At the DFT (PBEsol) level, Y3Ag2Al [P4/mmm] shows a calculated band-gap energy of 0.00 eV.
According to DFT (r2SCAN), the (10-10) surface of Sr9Sn3O2 [P-3m1] (ending in half a plane of Sr over SrSnO, 2 Sr and SrSn, from the bulk band edges) has an E_vac − E_CBM of 2.16 eV.
According to rev-vdW-DF2, Nb1 Sb1 Ti1 [I4/mmm] has a calculated band-gap energy of 0.00 eV.
According to r2SCAN+rVV10, Hf–Al–O–N glass (36.8 at.% Hf, 1.9 at.% Al, 30.6 at.% O and 30.6 at.% N) (remark: a learned potential made the glass; this method failed its lab check; its conductivities tend to be low) has a harmonic (Allen-Feldman) thermal conductivity at 600 K of 0.953 W/m-K.
At the HSE06 + spin-orbit coupling level, conduction electrons in Al2 C1 O1 [R-3m] shows a Seebeck coefficient at 900 K and a carrier concentration of 1e+18 cm⁻³ of -491 uV/K, a Seebeck coefficient at 900 K and a carrier concentration of 1e+19 cm⁻³ of -296 uV/K and a Seebeck coefficient at 900 K and a carrier concentration of 1e+20 cm⁻³ of -123 uV/K.
According to r2SCAN with HSE06 band edges, VAu2 on AlN(0001) (remark: this method failed its lab check) has an n-type Schottky barrier of 2.64 eV and a p-type Schottky barrier of 2.97 eV.
At the DFT-LDA level, As1 Au5 V1 [P4/mmm] (on the lattice of VPd5As) shows a D(E) averaged from about 0.2 eV below to about 0.2 eV above EF of 0.740 states/eV per atom, a spin polarisation near the Fermi level of 29.92 %, a largest local magnetic moment (spin contribution) of 1.833 μ_B, a spin-orbit-induced magnetic anisotropy energy (positive for an easy axis) of 0.184 meV/atom, a magnetocrystalline anisotropy constant K (K > 0 for an easy axis) of 2.008 MJ/m³ and an orbital magnetic moment of the most magnetic element of 0.064 μ_B.
At the hybrid DFT (HSE06) level, O6 Pb1 Sc2 Ti1 [R3] shows a formation enthalpy of -2.97 eV per atom.
According to PBEsol+DMFT at 600 K with a fixed double counting, paramagnetic, Co1 Pd6 Pt1 Si4 [P-62m] (double counting: fixed, bands: pbesol, kelvin: 600) has a m*/m_DFT from DMFT of 2.65, a DMFT Sommerfeld coefficient per mole of formula units of 52.3 mJ/(mol K²), a largest long-lived local moment along one axis in paramagnetic DMFT of 1.03 μ_B and a highest DMFT-calculated instantaneous local moment along the quantization axis of 1.62 μ_B.
At the r2SCAN+rVV10 with HSE06 band edges level, Pn-3m Cu2O(111) on R-3m Ba3As2O8(0001) shows a VBO (Cu₂O − Ba₃As₂O₈) of 2.96 eV and a CBO (Cu₂O − Ba₃As₂O₈) of -1.36 eV.
At the vdW-DF-C09 level, S4 Ti1 V1 [P2/m] (remark: doubtful) shows a cell volume per atom of 17.2 Å³/atom.
According to DFT (r2SCAN), B4 Fe4 Pr1 [P4₂/n] has a plasma frequency ωp of 1.14 eV, a root-mean-square Fermi velocity of 1.19 ×10⁵ m/s, a product of resistivity and mean free path of 48.4 ×10⁻¹⁶ Ω m², a minimum plasma energy ħω_p of 1.08 eV, a largest principal value of ωp of 1.25 eV and a ρλ along the most favorable axis of 44.3 ×10⁻¹⁶ Ω m².